Simulation summary

We ran r2SCAN+rVV10 on Mo₃CsTe₃ [P6₃/m, hexagonal] and found that its energy above hull is 0.0 meV/atom, its cohesive energy is 4.36 eV/atom, its states at Fermi level is 0.12 per eV per atom, its unenhanced Sommerfeld coefficient is 2.03 mJ/(mol K²), its density is 6.53 g/cm³ and its formation energy with spin-orbit coupling is -0.601 eV/atom.
We ran PBEsol+DMFT on Mn₄HfAs₂ [P4₂/mnm, tetragonal] and found that its electronic heat capacity coefficient γ is 36.477 mJ/(mol K²).
When InRuNiSc [F4̄3m, cubic] is calculated with r2SCAN, the energy above hull is 15 meV/atom, the cohesive energy is 4.76 eV/atom, the states at Fermi level is 0.30 per eV per atom, the unenhanced Sommerfeld coefficient is 2.80 mJ/(mol K²) and the density is 8.42 g/cm³.
We ran r2SCAN+rVV10 on CdH4 [P1] and found that its energy above hull is 77 meV/atom, its cohesive energy is 2.06 eV/atom, its states at Fermi level is 0.08 per eV per atom, its unenhanced Sommerfeld coefficient is 0.90 mJ/(mol K²) and its density is 2.97 g/cm³.
When SnAu₂MgBa [I4̄m2, tetragonal] is calculated with r2SCAN, the energy above hull is 57 meV/atom, the cohesive energy is 3.44 eV/atom, the states at Fermi level is 0.43 per eV per atom, the unenhanced Sommerfeld coefficient is 5.10 mJ/(mol K²), the density is 8.76 g/cm³ and the formation energy with spin-orbit coupling is -0.684 eV/atom.
We ran r2SCAN, harmonic on Ba₂H₃I [P3̄m1, trigonal] (element: H) and found that its ratio of the lowest phonon gap's upper edge to its lower (1 if there is no gap) by r2SCAN is 3.34, its zero-point energy by r2SCAN is 74.0 meV per atom, its vibrational entropy at 298 K by r2SCAN is 167.4 J/(mol K), its mean frequency of H's phonons by r2SCAN is 719 cm⁻¹, its mean force constant of H by r2SCAN is 32 N/m and its root-mean-square displacement of H along one axis at 0 K by r2SCAN is 0.1596 Å.
We ran r2SCAN on Ni2In3 and found that its volume change on forming from the elements is -11.88 %, its heat of formation is -107.50 kJ/mol, its energy above competing phases is -9.85 kJ/mol, its Young's modulus is 142.900 GPa, its bulk modulus is 109.1 GPa and its shear modulus is 55.7 GPa.
When Cu₂Al₃ with Pd substituted for 2 of the 8 Cu atoms and Ga for 2 of the 12 Al atoms is calculated with r2SCAN, the volume change on forming from the elements is 0.791 %, the heat of formation is -0.335 eV/atom and the energy above competing phases is 0.010 eV/atom.
We ran PBEsol+DMFT on the (100) CoLaSr surface [Cmcm, orthorhombic] (3.9 Å slab) (remark: doubtful: a label or description may not fit the structure that was computed) and found that its electronic heat capacity coefficient γ is 12.777 mJ/(mol K²).
We ran r2SCAN on InY₂Ca [P4/mmm, tetragonal] and found that its energy above hull is 90 meV/atom, its cohesive energy is 3.47 eV/atom, its states at Fermi level is 0.58 per eV per atom, its unenhanced Sommerfeld coefficient is 5.44 mJ/(mol K²) and its density is 4.65 g/cm³.
We ran r2SCAN+rVV10 on SnAuNaTe₂ [P2/c, monoclinic] and found that its energy above hull is 49 meV/atom, its cohesive energy is 3.11 eV/atom, its states at Fermi level is 0.09 per eV per atom, its unenhanced Sommerfeld coefficient is 1.05 mJ/(mol K²), its density is 6.54 g/cm³ and its formation energy with spin-orbit coupling is -0.419 eV/atom.
When RuMoP₂ [P6₃/mmc, hexagonal] is calculated with r2SCAN, the energy above hull is 95 meV/atom, the cohesive energy is 5.25 eV/atom, the states at Fermi level is 0.40 per eV per atom, the unenhanced Sommerfeld coefficient is 3.76 mJ/(mol K²) and the density is 7.54 g/cm³.
When Al₃Rh [P6₃/mmc, hexagonal] is calculated with PBEsol+DMFT, the electronic heat capacity coefficient γ is 1.692 mJ/(mol K²).
We ran PBEsol+DMFT on V₂HfN₃ [P2₁/m, monoclinic] and found that its electronic heat capacity coefficient γ is 11.964 mJ/(mol K²).
We ran PBEsol on Sr2H3F [Pn-3m] and found that its mean electronic relative permittivity is 3.473, its mean linear thermal expansion coefficient at 300 K is 14.85 10⁻⁶/K, its mean Grüneisen parameter at 300 K is 1.265, its heat capacity at constant pressure at 300 K is 96.84 J/(mol K), its entropy at 298.15 K is 113.22 J/(mol K) and its long-wavelength refractive index (mean over directions) is 1.864.
When K₂Fe₄Cm₂O₁₁ [Cmmm, orthorhombic] is calculated with r2SCAN+U, the energy above hull is 29 meV/atom, the states at Fermi level is 0.15 per eV per atom, the unenhanced Sommerfeld coefficient is 0.42 ×10⁻⁴ k_B/K per atom, the density is 7.00 g/cm³, the net moment is 0.00 μB per formula unit and the formation energy with spin-orbit coupling is -2.166 eV/atom.